r2SCAN+rVV10 predicts that Ga<sub>2</sub>Te<sub>5</sub> (space group C2/m) has a conventional cell volume of 448.1 Å³, a number of atoms in the cell of 14 and a volume per atom of 32.01 Å³.

DFT (r2SCAN) gives CaTa2Ni4 (space group P4/mmm) a conventional cell volume (Z = 11) of 1293 Å³.

SevenNet-0+D3(BJ) (machine-learned potential) gives InBN<sub>2</sub> (space group I-42d) a conventional cell volume (Z = 4) of 153.4 Å³ and a volume per atom of 9.589 Å³.

DFT (r2SCAN) predicts that elpasolite LuNaCs<sub>2</sub>F<sub>6</sub> has a conventional cell volume of 722.4 Å³ and a number of atoms in the cell of 40.

r2SCAN+rVV10 predicts that TaRuHfO<sub>7</sub> (space group P2/c) has a conventional cell volume (40 atoms) of 463.6 Å³ and a volume per atom of 11.59 Å³.

SevenNet-0 (machine-learned potential) predicts that Ni<sub>3</sub>CuAu<sub>5</sub> (space group Fmm2) (remark: doubtful: it relaxed to a cell whose proportions differ from the given one's by over 8%) has a conventional cell volume (Z = 4) of 543.4 Å³.

DFT-PBEsol gives ZrHfN<sub>2</sub> (space group P-6m2) a conventional cell volume of 46.27 Å³ and a number of formula units Z of 1.

GFN1-xTB (tight binding) gives SiSn (space group R3m) a conventional cell volume (hexagonal axes) of 824.0 Å³, a number of formula units Z of 15 and a volume per atom of 27.47 Å³.

SevenNet-l3i5 (machine-learned potential) predicts that In<sub>3</sub>AgLa<sub>2</sub> (space group Cm) has a conventional cell volume of 335.5 Å³ and a number of atoms in the cell of 12.

DFT (r2SCAN) predicts that WTa<sub>3</sub>C<sub>3</sub> (space group R3m) has a conventional cell volume (hexagonal axes) of 253.1 Å³ and a number of atoms in the cell of 21.

r2SCAN+D4 gives CuBiS<sub>2</sub> (space group Pnma) a conventional cell volume of 346.2 Å³, a number of formula units Z of 4 and a volume per atom of 21.64 Å³.

r2SCAN+rVV10 gives Au<sub>3</sub>K<sub>2</sub>CsAs<sub>2</sub> (space group R-3m) a conventional cell volume (hexagonal axes) of 673.2 Å³ and a number of formula units Z of 3.

DFT (r2SCAN) predicts that FeSi<sub>4</sub>P<sub>4</sub> (space group P1) has a conventional cell volume of 143.0 Å³ and a number of formula units Z of 1.

B3LYP gives IrCsSe<sub>2</sub> (space group P6<sub>3</sub>/mmc) a conventional cell volume (8 atoms) of 215.0 Å³.

HSE03 gives Hf<sub>2</sub>Sb (space group Fmmm) a conventional cell volume of 526.8 Å³ and a number of atoms in the cell of 24.

rev-vdW-DF2 gives H<sub>4</sub>NiO<sub>2</sub>F<sub>2</sub> (space group C2/m) a conventional cell volume (Z = 2) of 145.3 Å³.

DFT (LDA) predicts that Ge3Si5 (space group P-4m2) has a conventional cell volume of 165.0 Å³ and a number of formula units Z of 1.

PET-MAD-S 1.6+D3(BJ) (machine-learned potential) gives ZnCd<sub>2</sub>S<sub>3</sub> (space group I-4m2) a conventional cell volume (Z = 2) of 275.0 Å³.

PBE+SOC predicts that diamond cubic Si (space group Fd-3m) has a conventional cell volume of 165.7 Å³ and a number of atoms in the cell of 8.

rVV10 gives AgI (space group P-3m1) a conventional cell volume (4 atoms) of 131.2 Å³.

DFT (r2SCAN) predicts that CuAsO<sub>4</sub> (space group Cmcm) has a conventional cell volume (Z = 4) of 261.8 Å³.

r2SCAN+U gives Fe<sub>2</sub>Sr<sub>3</sub>O<sub>5</sub> (space group Immm) a conventional cell volume of 291.2 Å³ and a number of atoms in the cell of 20.

DFT-PBEsol predicts that Bi<sub>4</sub>Y<sub>3</sub>La<sub>5</sub>As<sub>2</sub>Te<sub>2</sub> (space group Cm) has a conventional cell volume of 994.1 Å³ and a number of atoms in the cell of 32.

DFT (r2SCAN) predicts that TmH<sub>2</sub> (space group Fm-3m) has a conventional cell volume (Z = 4) of 129.2 Å³ and a volume per atom of 10.77 Å³.